DFT results

* Mg2AsN3 (space group Cmc21), interstitial As, in equilibrium with the phases into which the crystal would decompose: r2SCAN with HSE06 band edges (remark: further charges may be stable) defect formation energy ΔH_D,q (q = -1, E_F = E_V) 9.58 eV, defect formation energy ΔH_D,q (q = -2, E_F = E_V) 13.96 eV
* orthorhombic InMg3Ni2Rh2 (space group Fmmm), +3% biaxial strain parallel to (100): DFT-PBEsol density of electronic states g(E) within roughly 0.2 eV on either side of the Fermi level 0.305 states/eV per atom, energy relative to the unstrained structure 13.97 meV/atom, average in-plane stress (σ_xx + σ_yy)/2 (tensile > 0) 5.082 GPa
* orthorhombic AgK2Sb (space group Cmcm), C_Sb: r2SCAN+rVV10 with HSE06 band edges no. of unpaired e⁻ (charge +1) 2, no. of unpaired e⁻ (charge 0) 1, no. of unpaired e⁻ (charge -1) 0.00
* RbAuO2 (space group Cmcm), electrons: r2SCAN + SOC Seebeck coefficient at 900 K and a carrier concentration of 1e+18 cm⁻³ -802 μV K⁻¹, Seebeck coefficient at 900 K and a carrier concentration of 1e+19 cm⁻³ -603 μV K⁻¹, Seebeck coefficient at 900 K and a carrier concentration of 1e+20 cm⁻³ -406 μV K⁻¹, Seebeck coefficient at 900 K and a carrier concentration of 1e+21 cm⁻³ -215 μV K⁻¹